r2SCAN+rVV10 predicts that Ru(NH$_3$)$_4$(HSO$_3$)$_2$ (P2$_1$/c) has a 1s-projected electron count per H site in the occupied bands of 0.4, a centre of gravity of the occupied H 1s states with respect to the top of the valence band of -8.06 eV, a 3p-projected electron count per S site in the occupied bands of 1.9 and a centre of gravity of the occupied S 3p states with respect to the top of the valence band of -7.54 eV. DFT (r2SCAN) predicts that BaCO$_3$ (C2/c) has a 5p-projected electron count per Ba site in the occupied bands of 6.0, a centre of gravity of the occupied Ba 5p states with respect to the top of the valence band of -10.71 eV, a 2p-projected electron count per C site in the occupied bands of 1.4, a centre of gravity of the occupied C 2p states with respect to the top of the valence band of -5.72 eV, a 2p-projected electron count per O site in the occupied bands of 4.9 and a centre of gravity of the occupied O 2p states with respect to the top of the valence band of -2.94 eV. r2SCAN+rVV10 predicts that TlAcTiS$_4$ (P2$_1$/m) has a 3d-projected electron count per Ti site in the occupied bands of 2.7, a 3p-projected electron count per S site in the occupied bands of 4.6 and a centre of gravity of the occupied S 3p states with respect to the top of the valence band of -1.56 eV. DFT (r2SCAN) gives CeEu3O6 (R-3) a 4f-projected electron count per Eu site in the occupied bands of 6.4, an occupied Eu 4f band centre relative to E$_F$ of -0.90 eV, a 2p-projected electron count per O site in the occupied bands of 4.8 and an occupied O 2p band centre relative to E$_F$ of -3.28 eV. DFT (r2SCAN) gives LaCuGaAl2 (Imm2) a 4s-projected electron count per Ga site in the occupied bands of 1.1, an occupied Ga 4s band centre relative to E$_F$ of -6.51 eV, a 4p-projected electron count per Ga site in the occupied bands of 2.3, an occupied Ga 4p band centre relative to E$_F$ of -3.03 eV, a 3p-projected electron count per Al site in the occupied bands of 2.2 and an occupied Al 3p band centre relative to E$_F$ of -3.02 eV. DFT (r2SCAN) predicts that B-Nb2O5 (C2/c) has a 4d-projected electron count per Nb site in the occupied bands of 2.5, a centre of gravity of the occupied Nb 4d states with respect to the top of the valence band of -3.57 eV, a 2p-projected electron count per O site in the occupied bands of 4.8 and a centre of gravity of the occupied O 2p states with respect to the top of the valence band of -2.31 eV. DFT (r2SCAN) gives Gd$_2$OsIrP$_2$O$_2$ (P$\bar{4}$m2) a 5d-projected electron count per Gd site in the occupied bands of 1.4, an occupied Gd 5d band centre relative to E$_F$ of -4.76 eV, a 4f-projected electron count per Gd site in the occupied bands of 7.1, an occupied Gd 4f band centre relative to E$_F$ of -5.24 eV, a 5d-projected electron count per Os site in the occupied bands of 7.0 and an occupied Os 5d band centre relative to E$_F$ of -3.48 eV. r2SCAN+rVV10 predicts that CaYCuTe$_3$ (P2$_1$/m) has a 4d-projected electron count per Y site in the occupied bands of 1.9, a 3d-projected electron count per Cu site in the occupied bands of 9.8, a centre of gravity of the occupied Cu 3d states with respect to the top of the valence band of -2.35 eV, a 5s-projected electron count per Te site in the occupied bands of 1.8, a centre of gravity of the occupied Te 5s states with respect to the top of the valence band of -11.18 eV and a 5p-projected electron count per Te site in the occupied bands of 4.9. DFT (r2SCAN) predicts that Hf4Ru5Al (P4/mmm) has a 5d-projected electron count per Hf site in the occupied bands of 2.8, an occupied Hf 5d band centre relative to E$_F$ of -2.84 eV, a 4d-projected electron count per Ru site in the occupied bands of 7.4, an occupied Ru 4d band centre relative to E$_F$ of -2.51 eV, a 3p-projected electron count per Al site in the occupied bands of 2.1 and an occupied Al 3p band centre relative to E$_F$ of -3.46 eV. DFT (r2SCAN) predicts that Sr$_4$Cu$_2$O$_7$ (P2$_1$/c) has a 3d-projected electron count per Cu site in the occupied bands of 9.0, a centre of gravity of the occupied Cu 3d states with respect to the top of the valence band of -2.91 eV, a 2p-projected electron count per O site in the occupied bands of 5.2 and a centre of gravity of the occupied O 2p states with respect to the top of the valence band of -1.83 eV. DFT (r2SCAN) predicts that NiRh$_2$Sn$_6$ (P2$_1$/c) has a 5p-projected electron count per Sn site in the occupied bands of 2.5 and an occupied Sn 5p band centre relative to E$_F$ of -3.55 eV. DFT (r2SCAN) predicts that CoRhIr$_6$ (P4/mmm) has a 3d-projected electron count per Co site in the occupied bands of 7.6, an occupied Co 3d band centre relative to E$_F$ of -2.88 eV, a 4d-projected electron count per Rh site in the occupied bands of 8.1, an occupied Rh 4d band centre relative to E$_F$ of -3.71 eV, a 5d-projected electron count per Ir site in the occupied bands of 7.9 and an occupied Ir 5d band centre relative to E$_F$ of -3.76 eV. DFT (r2SCAN) predicts that Sc$_3$Cu$_4$Ga$_2$ (C2/m) has a 4p-projected electron count per Ga site in the occupied bands of 2.9 and an occupied Ga 4p band centre relative to E$_F$ of -2.52 eV. r2SCAN+U predicts that Tl$_4$WF$_7$ (C2/m) has a 2p-projected electron count per F site in the occupied bands of 5.6 and a centre of gravity of the occupied F 2p states with respect to the top of the valence band of -4.83 eV. DFT (r2SCAN) gives Hf2CuB2 (Cmmm) a 5d-projected electron count per Hf site in the occupied bands of 3.1, an occupied Hf 5d band centre relative to E$_F$ of -2.62 eV, a 3d-projected electron count per Cu site in the occupied bands of 9.6, an occupied Cu 3d band centre relative to E$_F$ of -3.28 eV, a 2p-projected electron count per B site in the occupied bands of 2.6 and an occupied B 2p band centre relative to E$_F$ of -3.93 eV. DFT (r2SCAN) gives CaFe$_2$Ga (Pmma) a 3d-projected electron count per Fe site in the occupied bands of 6.8, an occupied Fe 3d band centre relative to E$_F$ of -2.37 eV, a 4s-projected electron count per Ga site in the occupied bands of 1.5, an occupied Ga 4s band centre relative to E$_F$ of -6.31 eV, a 4p-projected electron count per Ga site in the occupied bands of 2.8 and an occupied Ga 4p band centre relative to E$_F$ of -2.16 eV. DFT (r2SCAN) predicts that Nb$_5$VRu$_4$ (P4/mmm) has a 4d-projected electron count per Nb site in the occupied bands of 4.1, an occupied Nb 4d band centre relative to E$_F$ of -3.09 eV, a 3d-projected electron count per V site in the occupied bands of 3.9, an occupied V 3d band centre relative to E$_F$ of -1.46 eV, a 4d-projected electron count per Ru site in the occupied bands of 7.3 and an occupied Ru 4d band centre relative to E$_F$ of -3.46 eV. DFT (r2SCAN) gives Sc$_2$MgO (R$\bar{3}$m) a 3d-projected electron count per Sc site in the occupied bands of 1.9, an occupied Sc 3d band centre relative to E$_F$ of -1.75 eV, a 2p-projected electron count per O site in the occupied bands of 4.9 and an occupied O 2p band centre relative to E$_F$ of -6.76 eV. DFT (r2SCAN) predicts that MnCu12Zn3 (P4/mmm) has a 3d-projected electron count per Mn site in the occupied bands of 5.6, an occupied Mn 3d band centre relative to E$_F$ of -3.44 eV, a 3d-projected electron count per Cu site in the occupied bands of 9.8, an occupied Cu 3d band centre relative to E$_F$ of -3.25 eV, a 3d-projected electron count per Zn site in the occupied bands of 10 and an occupied Zn 3d band centre relative to E$_F$ of -7.74 eV. DFT (r2SCAN) gives Ni2IrInB (P4/mmm) a 3d-projected electron count per Ni site in the occupied bands of 8.9, an occupied Ni 3d band centre relative to E$_F$ of -2.13 eV, a 5d-projected electron count per Ir site in the occupied bands of 8.0, an occupied Ir 5d band centre relative to E$_F$ of -3.65 eV, a 5s-projected electron count per In site in the occupied bands of 1.1 and an occupied In 5s band centre relative to E$_F$ of -7.06 eV. DFT (r2SCAN) gives NH4PdCl3 (P-4m2) a 2p-projected electron count per N site in the occupied bands of 4.2, a centre of gravity of the occupied N 2p states with respect to the top of the valence band of -8.74 eV, a 1s-projected electron count per H site in the occupied bands of 0.5, a centre of gravity of the occupied H 1s states with respect to the top of the valence band of -8.73 eV, a 4d-projected electron count per Pd site in the occupied bands of 8.7 and a centre of gravity of the occupied Pd 4d states with respect to the top of the valence band of -2.42 eV. DFT (r2SCAN) predicts that NaPmCr$_2$O$_8$ (I$\bar{4}$m2) has a 5d-projected electron count per Pm site in the occupied bands of 1.1, a centre of gravity of the occupied Pm 5d states with respect to the top of the valence band of -2.71 eV, a 3d-projected electron count per Cr site in the occupied bands of 3.9, a centre of gravity of the occupied Cr 3d states with respect to the top of the valence band of -3.60 eV, a 2p-projected electron count per O site in the occupied bands of 4.7 and a centre of gravity of the occupied O 2p states with respect to the top of the valence band of -1.97 eV. DFT (r2SCAN) gives Cr$_2$Ni$_9$As (P$\bar{1}$) a 4p-projected electron count per As site in the occupied bands of 3.8 and an occupied As 4p band centre relative to E$_F$ of -5.65 eV. DFT (r2SCAN) predicts that Au4InGaBi2 (P2/m) has a 5d-projected electron count per Au site in the occupied bands of 9.6, an occupied Au 5d band centre relative to E$_F$ of -4.74 eV, a 5s-projected electron count per In site in the occupied bands of 1.5, an occupied In 5s band centre relative to E$_F$ of -5.43 eV, a 5p-projected electron count per In site in the occupied bands of 2.0 and an occupied In 5p band centre relative to E$_F$ of -3.77 eV. r2SCAN+rVV10 predicts that BiAs$_2$S$_4$ (P1) has a 3p-projected electron count per S site in the occupied bands of 4.5 and a centre of gravity of the occupied S 3p states with respect to the top of the valence band of -2.67 eV. DFT (r2SCAN) predicts that Ca$_3$AuAl$_3$Si$_2$ (P$\bar{6}$2m) has a 5d-projected electron count per Au site in the occupied bands of 9.6, an occupied Au 5d band centre relative to E$_F$ of -5.85 eV, a 3p-projected electron count per Al site in the occupied bands of 2.5, an occupied Al 3p band centre relative to E$_F$ of -3.64 eV, a 3p-projected electron count per Si site in the occupied bands of 3.7 and an occupied Si 3p band centre relative to E$_F$ of -2.66 eV. r2SCAN+rVV10 predicts that KZnSbTe3 (P21/m) has a 3p-projected electron count per K site in the occupied bands of 6.0, a centre of gravity of the occupied K 3p states with respect to the top of the valence band of -14.19 eV, a 3d-projected electron count per Zn site in the occupied bands of 10, a centre of gravity of the occupied Zn 3d states with respect to the top of the valence band of -6.97 eV, a 5s-projected electron count per Sb site in the occupied bands of 1.9 and a centre of gravity of the occupied Sb 5s states with respect to the top of the valence band of -8.42 eV. r2SCAN+rVV10 predicts that (NH$_4$)(N$_3$) (Pmna) has a 2p-projected electron count per N site in the occupied bands of 3.5, a centre of gravity of the occupied N 2p states with respect to the top of the valence band of -5.24 eV, a 1s-projected electron count per H site in the occupied bands of 0.5 and a centre of gravity of the occupied H 1s states with respect to the top of the valence band of -8.10 eV. DFT (r2SCAN) predicts that Cs2I3O8(IO3) (P63) has a 5p-projected electron count per Cs site in the occupied bands of 6.0, a centre of gravity of the occupied Cs 5p states with respect to the top of the valence band of -6.03 eV, a 5p-projected electron count per I site in the occupied bands of 2.2, a centre of gravity of the occupied I 5p states with respect to the top of the valence band of -5.07 eV, a 2p-projected electron count per O site in the occupied bands of 4.9 and a centre of gravity of the occupied O 2p states with respect to the top of the valence band of -2.28 eV. DFT (r2SCAN) predicts that Co$_{10}$GaB$_3$ (Fm$\bar{3}$m) has a 3d-projected electron count per Co site in the occupied bands of 7.8, an occupied Co 3d band centre relative to E$_F$ of -2.60 eV, a 4s-projected electron count per Ga site in the occupied bands of 1.2, an occupied Ga 4s band centre relative to E$_F$ of -7.60 eV, a 4p-projected electron count per Ga site in the occupied bands of 2.6 and an occupied Ga 4p band centre relative to E$_F$ of -4.10 eV. DFT (r2SCAN) predicts that Ba$_3$AgGa (C2/m) has a 5p-projected electron count per Ba site in the occupied bands of 6.0, an occupied Ba 5p band centre relative to E$_F$ of -14.47 eV, a 4d-projected electron count per Ag site in the occupied bands of 9.9, an occupied Ag 4d band centre relative to E$_F$ of -4.93 eV, a 4s-projected electron count per Ga site in the occupied bands of 1.4 and an occupied Ga 4s band centre relative to E$_F$ of -5.94 eV. DFT (r2SCAN) predicts that Ba$_2$ScHO$_3$ (P4/nmm) has a 1s-projected electron count per H site in the occupied bands of 1.6 and a centre of gravity of the occupied H 1s states with respect to the top of the valence band of -0.87 eV.